Calculated properties

PBEsol run on Li2TeS [Cm] (remark: doubtful: it relaxed to a cell whose proportions differ from the given one's by over 8%) finished: volume of the conventional unit cell (8 atoms) = 179.3 Å³, volume per atom = 22.41 Å³
r2SCAN run on MgIn2Ga2 [P4/mbm] finished: volume of the conventional unit cell = 219.9 Å³, number of atoms in the cell = 10
r2SCAN+rVV10 run on LiBi3O6 [R3] finished: volume of the conventional unit cell (hexagonal axes) = 415.2 Å³, number of formula units Z = 3
PBE run on La2Nb2O9 [C2/m] finished: volume of the conventional unit cell (26 atoms) = 392.9 Å³
optPBE-vdW run on Ca3In3Sn2VO14 [P321] finished: volume of the conventional unit cell = 338.0 Å³, number of formula units Z = 1
PET-OMat-S (machine-learned potential) run on B3 zinc(II) oxide finished: volume of the conventional unit cell (8 atoms) = 99.16 Å³, volume per atom = 12.40 Å³
r2SCAN run on antiperovskite Ni3CdN finished: volume of the conventional unit cell (Z = 1) = 55.60 Å³
PET-OMat-S+D3(BJ) (machine-learned potential) run on KCl2 [I4/mmm] finished: volume of the conventional unit cell = 372.2 Å³, number of atoms in the cell = 12
vdW-DF2 run on Ba2CaF6 [I4/mmm] finished: volume of the conventional unit cell = 315.8 Å³, number of atoms in the cell = 18, volume per atom = 17.54 Å³
r2SCAN run on La2CH2 [P-3m1] finished: volume of the conventional unit cell (5 atoms) = 88.70 Å³, volume per atom = 17.74 Å³
r2SCAN run on Ni3AgC [Pm-3m] (remark: doubtful) finished: volume of the conventional unit cell (5 atoms) = 55.07 Å³
PET-OMAD-S (machine-learned potential) run on SrMgS2 [P4/mmm] finished: volume of the conventional unit cell (Z = 1) = 90.59 Å³
r2SCAN run on ZnAl2GeN4 [I-42m] finished: volume of the conventional unit cell (16 atoms) = 173.6 Å³
r2SCAN run on W2Co3Cu [R-3m] finished: volume of the conventional unit cell (hexagonal axes, 18 atoms) = 223.7 Å³
r2SCAN run on KMn2Br7 [Cmmm] (remark: not the ground state) finished: volume of the conventional unit cell = 638.6 Å³, number of formula units Z = 2
r2SCAN run on KMgCl3·6H2O [C2/c] finished: volume of the conventional unit cell = 1155 Å³, number of formula units Z = 4